monoclinic BaSi(PO4)2 (201) surface in C2/m by r²SCAN => surface energy 0.82 J/m2
orthorhombic ordered HgTe0.25Se0.75 (010) surface in Pmn2_1, HgTe-terminated, with HgSe beneath by r²SCAN+rVV10 => surface energy 0.24 J/m2
monoclinic BaCaBiF7 (11-1) surface in P2_1/c by r²SCAN+rVV10 (remark: perhaps lowered by a distortion) => surface energy 0.52 J/m2
tetragonal Sc2CoSi2 (100) surface in P4/mbm, thickness t = 12.2 Å by r²SCAN+rVV10 => surface energy 2.04 J/m2
orthorhombic Cu6AlSi (211) surface in Pmm2 by r²SCAN => surface energy 1.50 J/m2
cubic EuAl2 (100) surface in Fd-3m, terminated by a half-occupied layer of Al, with Eu beneath by r²SCAN => surface energy 1.08 J/m2
LiMgCuSn in F-43m, (100) surface by r²SCAN => surface energy 0.51 J/m2
tetragonal ZrSi2 (116) surface in P4_2/nmc by r²SCAN => surface energy 1.61 J/m2
monoclinic Sr4Cu2Al3 (110) surface in C2/m, thickness t = 7.8 Å by r²SCAN => surface energy 0.66 J/m2
orthorhombic AgMgO2 (130) surface in Cmmm, terminated by a half-occupied layer of AgMg, with O beneath by r²SCAN => surface energy 1.19 J/m2
tetragonal Ru2SiB2 (103) surface in I4/mmm by r²SCAN => surface energy 2.21 J/m2
SrRhSb in P21/c, (001) surface, ending in Sb over Sr by r²SCAN+rVV10 => surface energy 1.20 J/m2
tetragonal CePt2In6Sn (107) surface in I4/mmm by RPBE => surface energy 0.66 J/m2
rhombohedral Ag16BiTa15O48 (0001) surface in R-3 by r²SCAN (remark: may be polar) => surface energy 1.25 J/m2
MgGa2GeO6 in C2/c, (100) surface, 8.3 Å film by r²SCAN+D3(BJ) => surface energy 0.47 J/m2
monoclinic Zr2OsPtSb2 (10-1) surface in P2_1/m by r²SCAN => surface energy 1.14 J/m2
tetragonal WRu2Zn (110) surface in P4/mmm, thickness t = 8.6 Å by r²SCAN => surface energy 2.50 J/m2
orthorhombic Pb3Sn2SeTe4 (010) surface in Imm2, thickness t = 12.6 Å by PBEsol => surface energy 0.21 J/m2
orthorhombic LaSnBi (010) surface in Cmcm by r²SCAN+rVV10 => surface energy 1.03 J/m2
tetragonal Sc2TiRh5B2 (110) surface in P4/mbm, terminated by a half-occupied layer of Ti, with ScRh2 beneath by r²SCAN => surface energy 2.53 J/m2
monoclinic Pt2AuAg8 (100) surface in C2/m, thickness t = 7.0 Å by PET-OMat-S (machine-learned potential) => surface energy 1.34 J/m2
tetragonal Zr2AuZn (110) surface in P4/mmm, thickness t = 4.4 Å by PET-MAD-S 1.6 (machine-learned potential) => surface energy 1.66 J/m2
orthorhombic La3NTe3 (001) surface in Pnma by r²SCAN => surface energy 0.32 J/m2
monoclinic ZrCl4 (010) surface in P2/c, terminated by 2 Cl, with Zr beneath by r²SCAN+rVV10 => surface energy 0.10 J/m2